Compound & Space group & Theory & Result \\
\hline
NaCdBi & Pnma & r²SCAN+rVV10 & unit cell volume 337.6 Å³; number of formula units Z 4 \\
tetragonal Na₂AgPO₄ & I4̄2m & MACE-MPA-0 (machine-learned potential) & unit cell volume 227.3 Å³; number of atoms in the cell 16; volume per atom 14.20 Å³ \\